DFT results

Task: estimate the r²SCAN result for Pd₃Au₄Zn₂ (Immm).
Answer: formation energy relative to the convex hull 90 meV/atom, crystal binding energy relative to isolated atoms 3.44 eV/atom, electronic DOS g(EF) 0.30 per eV per atom, band-structure Sommerfeld coefficient γ_band 6.39 mJ/(mol K²), volumetric mass density 14.17 g/cc and energy of formation including the spin-orbit interaction -0.232 eV/atom

Q: What does r²SCAN give for Ag₃Au₆Ga (P2₁/m)?
A: The formation energy relative to the convex hull is 29 meV/atom, the crystal binding energy relative to isolated atoms is 3.27 eV/atom, the electronic DOS g(EF) is 0.28 per eV per atom, the band-structure Sommerfeld coefficient γ_band is 6.6 mJ/(mol K²), the volumetric mass density is 15.06 g/cc and the energy of formation including the spin-orbit interaction is -0.071 eV/atom.

Task: estimate the r²SCAN result for TiFe₄Au (F4̄3m).
Answer: formation energy relative to the convex hull 69 meV/atom, crystal binding energy relative to isolated atoms 4.57 eV/atom, electronic DOS g(EF) 0.47 per eV per atom, band-structure Sommerfeld coefficient γ_band 6.66 mJ/(mol K²), volumetric mass density 9.64 g/cc and energy of formation including the spin-orbit interaction -0.120 eV/atom

Q: What does r²SCAN give for InTaS2 (P63/mmc)?
A: The formation energy relative to the convex hull is 0.0 meV/atom, the crystal binding energy relative to isolated atoms is 5.07 eV/atom, the electronic DOS g(EF) is 0.35 per eV per atom, the band-structure Sommerfeld coefficient γ_band is 3.32 mJ/(mol K²), the volumetric mass density is 7.14 g/cc and the energy of formation including the spin-orbit interaction is -0.999 eV/atom.

Task: estimate the r²SCAN result for Nb2AuB2 (Cmmm).
Answer: formation energy relative to the convex hull 89 meV/atom, crystal binding energy relative to isolated atoms 6.32 eV/atom, electronic DOS g(EF) 0.35 per eV per atom, band-structure Sommerfeld coefficient γ_band 4.10 mJ/(mol K²), volumetric mass density 10.56 g/cc and energy of formation including the spin-orbit interaction -0.603 eV/atom

Q: What does r²SCAN give for Ta₂V₃Si (P6₃/mmc)?
A: The formation energy relative to the convex hull is 36 meV/atom, the crystal binding energy relative to isolated atoms is 6.14 eV/atom, the electronic DOS g(EF) is 0.90 per eV per atom, the band-structure Sommerfeld coefficient γ_band is 12.78 mJ/(mol K²), the volumetric mass density is 10.32 g/cc and the energy of formation including the spin-orbit interaction is -0.377 eV/atom.

Task: estimate the r²SCAN result for Y3RuSi3 (Pnma).
Answer: formation energy relative to the convex hull 37 meV/atom, crystal binding energy relative to isolated atoms 5.54 eV/atom, electronic DOS g(EF) 0.41 per eV per atom, band-structure Sommerfeld coefficient γ_band 6.79 mJ/(mol K²) and volumetric mass density 5.37 g/cc

Q: What does r²SCAN give for Hf3Pd2Al7 (R-3m)?
A: The formation energy relative to the convex hull is 32 meV/atom, the crystal binding energy relative to isolated atoms is 5.01 eV/atom, the electronic DOS g(EF) is 0.26 per eV per atom, the band-structure Sommerfeld coefficient γ_band is 7.4 mJ/(mol K²), the volumetric mass density is 7.84 g/cc and the energy of formation including the spin-orbit interaction is -0.643 eV/atom.

Q: What does r²SCAN give for Sc₂Rh₄Pd₂B (I4/mmm)?
A: The formation energy relative to the convex hull is 23 meV/atom, the crystal binding energy relative to isolated atoms is 5.71 eV/atom, the electronic DOS g(EF) is 0.72 per eV per atom, the band-structure Sommerfeld coefficient γ_band is 15.21 mJ/(mol K²) and the volumetric mass density is 9.34 g/cc.

Q: What does r²SCAN give for Ca₂PdAg₆ (C2/m)?
A: The formation energy relative to the convex hull is 89 meV/atom, the crystal binding energy relative to isolated atoms is 3.03 eV/atom, the electronic DOS g(EF) is 0.33 per eV per atom, the band-structure Sommerfeld coefficient γ_band is 7.11 mJ/(mol K²) and the volumetric mass density is 7.65 g/cc.

Task: estimate the r²SCAN result for LaVAs₃ (Pbcm).
Answer: formation energy relative to the convex hull 70 meV/atom, crystal binding energy relative to isolated atoms 4.38 eV/atom, electronic DOS g(EF) 0.36 per eV per atom, band-structure Sommerfeld coefficient γ_band 4.20 mJ/(mol K²) and volumetric mass density 6.56 g/cc

Task: estimate the r²SCAN result for Ba₅Pb₃Cl (C2/m).
Answer: formation energy relative to the convex hull 8 meV/atom, crystal binding energy relative to isolated atoms 3.34 eV/atom, electronic DOS g(EF) 0.11 per eV per atom, band-structure Sommerfeld coefficient γ_band 2.43 mJ/(mol K²), volumetric mass density 6.10 g/cc and energy of formation including the spin-orbit interaction -1.146 eV/atom

Q: What does r²SCAN give for CaPdZn₁₁ (C2/m)?
A: The formation energy relative to the convex hull is 38 meV/atom, the crystal binding energy relative to isolated atoms is 1.96 eV/atom, the electronic DOS g(EF) is 0.32 per eV per atom, the band-structure Sommerfeld coefficient γ_band is 9.9 mJ/(mol K²) and the volumetric mass density is 7.15 g/cc.

Task: estimate the r²SCAN result for Cu₅AuGa₂ (I4/mmm).
Answer: formation energy relative to the convex hull 46 meV/atom, crystal binding energy relative to isolated atoms 3.64 eV/atom, electronic DOS g(EF) 0.29 per eV per atom, band-structure Sommerfeld coefficient γ_band 5.44 mJ/(mol K²), volumetric mass density 10.39 g/cc and energy of formation including the spin-orbit interaction -0.074 eV/atom

Task: estimate the r²SCAN result for CaCo₄Si₆ (I4̄2m).
Answer: formation energy relative to the convex hull 92 meV/atom, crystal binding energy relative to isolated atoms 4.84 eV/atom, electronic DOS g(EF) 0.30 per eV per atom, band-structure Sommerfeld coefficient γ_band 7.7 mJ/(mol K²) and volumetric mass density 4.95 g/cc

Q: What does r²SCAN give for MgIr₃In₂ (P4/mmm)?
A: The formation energy relative to the convex hull is 49 meV/atom, the crystal binding energy relative to isolated atoms is 4.91 eV/atom, the electronic DOS g(EF) is 0.20 per eV per atom, the band-structure Sommerfeld coefficient γ_band is 2.88 mJ/(mol K²), the volumetric mass density is 14.32 g/cc and the energy of formation including the spin-orbit interaction is -0.232 eV/atom.

Q: What does r²SCAN give for Sc₂HfPd (P4/mmm)?
A: The formation energy relative to the convex hull is 96 meV/atom, the crystal binding energy relative to isolated atoms is 5.03 eV/atom, the electronic DOS g(EF) is 0.83 per eV per atom, the band-structure Sommerfeld coefficient γ_band is 7.80 mJ/(mol K²), the volumetric mass density is 7.62 g/cc and the energy of formation including the spin-orbit interaction is -0.403 eV/atom.

Q: What does r2SCAN+rVV10 give for Pr₇SiBr₁₂ (R3̄)?
A: The formation energy relative to the convex hull is 19 meV/atom, the electronic DOS g(EF) is 0.40 per eV per atom, the band-structure Sommerfeld coefficient γ_band is 18.8 mJ/(mol K²) and the volumetric mass density is 4.91 g/cc.

Q: What does r²SCAN give for Y₂NiAuAl₆ (P4mm)?
A: The formation energy relative to the convex hull is 31 meV/atom, the crystal binding energy relative to isolated atoms is 4.40 eV/atom, the electronic DOS g(EF) is 0.36 per eV per atom, the band-structure Sommerfeld coefficient γ_band is 8.4 mJ/(mol K²), the volumetric mass density is 5.32 g/cc and the energy of formation including the spin-orbit interaction is -0.627 eV/atom.

Q: What does r²SCAN give for Pt₁₁In₅ (P2/m)?
A: The formation energy relative to the convex hull is 18 meV/atom, the crystal binding energy relative to isolated atoms is 5.13 eV/atom, the electronic DOS g(EF) is 0.44 per eV per atom, the band-structure Sommerfeld coefficient γ_band is 16.6 mJ/(mol K²), the volumetric mass density is 17.08 g/cc and the energy of formation including the spin-orbit interaction is -0.441 eV/atom.

Q: What does r²SCAN give for BaMg₂CoGa (P4/mmm)?
A: The formation energy relative to the convex hull is 140 meV/atom, the crystal binding energy relative to isolated atoms is 2.70 eV/atom, the electronic DOS g(EF) is 0.30 per eV per atom, the band-structure Sommerfeld coefficient γ_band is 3.55 mJ/(mol K²) and the volumetric mass density is 4.40 g/cc.

Q: What does r²SCAN give for Sc5GaSb3 (Pnma)?
A: The formation energy relative to the convex hull is 0.0 meV/atom, the crystal binding energy relative to isolated atoms is 4.38 eV/atom, the electronic DOS g(EF) is 0.74 per eV per atom, the band-structure Sommerfeld coefficient γ_band is 15.75 mJ/(mol K²), the volumetric mass density is 5.31 g/cc and the energy of formation including the spin-orbit interaction is -0.978 eV/atom.

Task: estimate the r2SCAN+rVV10 result for Y₄IrSe₂ (Cmcm).
Answer: formation energy relative to the convex hull 68 meV/atom, crystal binding energy relative to isolated atoms 5.77 eV/atom, electronic DOS g(EF) 0.54 per eV per atom, band-structure Sommerfeld coefficient γ_band 8.89 mJ/(mol K²), volumetric mass density 6.64 g/cc and energy of formation including the spin-orbit interaction -1.428 eV/atom

Task: estimate the r²SCAN result for Ni₃PtCu₃ (P6₃/m).
Answer: formation energy relative to the convex hull 79 meV/atom, crystal binding energy relative to isolated atoms 4.49 eV/atom, electronic DOS g(EF) 0.83 per eV per atom, band-structure Sommerfeld coefficient γ_band 13.72 mJ/(mol K²), volumetric mass density 11.39 g/cc and energy of formation including the spin-orbit interaction -0.013 eV/atom